Calculated properties

Task: estimate the r2SCAN result for tetragonal Ti₂TaBi (space group P4/mmm, no. 123).
Answer: worst-axis ρ0λ 16.3 ×10⁻¹⁶ Ω m²

Q: What does r2SCAN give for orthorhombic Y₂PdAuGa₄ (space group Amm2, no. 38)?
A: The worst-axis ρ0λ is 36.3 ×10⁻¹⁶ Ω m².

Q: What does r2SCAN give for tetragonal Th₂RuIr₃Si₄ (space group P4̄m2, no. 115)?
A: The worst-axis ρ0λ is 93.0 ×10⁻¹⁶ Ω m².

Task: estimate the r2SCAN result for Hf4AgIn (space group Cmmm).
Answer: worst-axis ρ0λ 24.1 ×10⁻¹⁶ Ω m²

Q: What does r2SCAN give for Ba2IrPt3Sn4 (space group P-4m2)?
A: The worst-axis ρ0λ is 59.0 ×10⁻¹⁶ Ω m².

Task: estimate the r2SCAN result for tetragonal Pd₂PtBi (space group P4/mmm, no. 123).
Answer: worst-axis ρ0λ 11.7 ×10⁻¹⁶ Ω m²

Task: estimate the r2SCAN result for hexagonal Zr₄InSbN₂ (space group P6̄m2, no. 187).
Answer: worst-axis ρ0λ 43.2 ×10⁻¹⁶ Ω m²

Task: estimate the r2SCAN result for tetragonal FeCoGa₂ (space group I4/mmm, no. 139).
Answer: worst-axis ρ0λ 27.7 ×10⁻¹⁶ Ω m²

Task: estimate the r2SCAN+rVV10 result for rhombohedral ordered LaTe₀.₇₅S₀.₂₅ (space group R3̄m, no. 166).
Answer: worst-axis ρ0λ 34.1 ×10⁻¹⁶ Ω m²

Task: estimate the r2SCAN result for hexagonal LaYPd₄In₂ (space group P6̄m2, no. 187).
Answer: worst-axis ρ0λ 23.3 ×10⁻¹⁶ Ω m²

Task: estimate the r2SCAN result for orthorhombic Pb₃RuO₇ (space group Cmmm, no. 65).
Answer: worst-axis ρ0λ 180 ×10⁻¹⁶ Ω m²

Task: estimate the r2SCAN result for tetragonal LaZn₂Ga₂ (space group I4/mmm, no. 139).
Answer: worst-axis ρ0λ 18.2 ×10⁻¹⁶ Ω m²

Q: What does r2SCAN give for orthorhombic ScMgAg (space group Pnma, no. 62)?
A: The worst-axis ρ0λ is 22.5 ×10⁻¹⁶ Ω m².

Q: What does r2SCAN give for hexagonal Y₃Ni₂In₃ (space group P6̄2m, no. 189)?
A: The worst-axis ρ0λ is 31.5 ×10⁻¹⁶ Ω m².

Q: What does r2SCAN give for tetragonal HfTiPd₄Zn₂ (space group P4/mmm, no. 123)?
A: The worst-axis ρ0λ is 10.9 ×10⁻¹⁶ Ω m².

Task: estimate the r2SCAN result for tetragonal Ca₂NiRh₃Sn₄ (space group P4̄m2, no. 115).
Answer: worst-axis ρ0λ 28.2 ×10⁻¹⁶ Ω m²

Task: estimate the r2SCAN result for Mg2Ag7Sn2Sb (space group Cmmm).
Answer: worst-axis ρ0λ 23.5 ×10⁻¹⁶ Ω m²

Q: What does r2SCAN give for orthorhombic ordered Hf₂.₅Ti₂.₅Ge₃ (space group Amm2, no. 38)?
A: The worst-axis ρ0λ is 32.1 ×10⁻¹⁶ Ω m².

Q: What does r2SCAN give for hexagonal Sc₆WBi₂ (space group P6̄2m, no. 189)?
A: The worst-axis ρ0λ is 178 ×10⁻¹⁶ Ω m².

Task: estimate the r2SCAN result for tetragonal LaIr₂P₂ (space group I4/mmm, no. 139).
Answer: worst-axis ρ0λ 15.3 ×10⁻¹⁶ Ω m²

Q: What does r2SCAN give for monoclinic Mg₂Pd₃Au₄ (space group C2/m, no. 12)?
A: The worst-axis ρ0λ is 13.6 ×10⁻¹⁶ Ω m².

Task: estimate the r2SCAN result for orthorhombic La₃Cu₂Ga₉ (space group Immm, no. 71).
Answer: worst-axis ρ0λ 24.0 ×10⁻¹⁶ Ω m²

Q: What does r2SCAN give for VW3Mo6 (space group P21/m)?
A: The worst-axis ρ0λ is 8.60 ×10⁻¹⁶ Ω m².

Q: What does r2SCAN give for orthorhombic Y₂Fe₂RhIr₂B₄ (space group Fmmm, no. 69)?
A: The worst-axis ρ0λ is 17.7 ×10⁻¹⁶ Ω m².